DFT results

Ag3 F12 Li4 Sr1 (Im3̄, cubic) was studied in DFT-r2SCAN, where its calculated VBM–CBM gap equals 1.40 eV. Within DFT-HSE06, C₂₀H₂₀AgF₆N₄P (I4̄, tetragonal) is found to have a calculated VBM–CBM gap of 4.08 eV. Within DFT-HSE06, Br1 Cl4 Mn2 (Fdd2, orthorhombic) is found to have a calculated VBM–CBM gap of 0.00 eV. P1 Se4 Sm1 (P1̄, triclinic) was studied in DFT-HSE06 (remark: 4f levels left out), where its calculated VBM–CBM gap equals 2.01 eV. Within HSE03, a (010)-oriented surface of Cu1 In1 Mg1 Te3 (Cm, monoclinic) (4.4 Å slab) is found to have a calculated VBM–CBM gap of 2.11 eV. Sr2GdBiO6 (P21/c) was studied in DFT-r2SCAN, where its calculated VBM–CBM gap equals 2.49 eV. Within WC, N6 Sc5 Y1 (P2/m, monoclinic) is found to have a calculated VBM–CBM gap of 0.00 eV. Au2 Bi1 Pd3 (Cmmm, orthorhombic) was studied in DFT-r2SCAN, where its calculated VBM–CBM gap equals 0.00 eV. BaCuRuO5 (P-1) was studied in DFT-r2SCAN, where its calculated VBM–CBM gap equals 0.00 eV. Within DFT-HSE06, K1 Pr1 S1 Se1 (R3m, rhombohedral) (remark: 4f levels left out) is found to have a calculated VBM–CBM gap of 2.79 eV. In experiments on unstrained TiS2 (C6 (CdI2 type), P-3m1), the optical gap is 0.7 eV (298 K, near-stoichiometric, slightly Ti-rich). Within DFT (LDA), 1T-TiS₂ (P3̄m1, trigonal) (+1% uniaxial strain parallel to [112̄0]) is found to have a calculated VBM–CBM gap of 0.00 eV. Ga2 Mg2 Sr1 (I4/mmm, tetragonal) was studied in DFT-r2SCAN, where its calculated VBM–CBM gap equals 0.00 eV.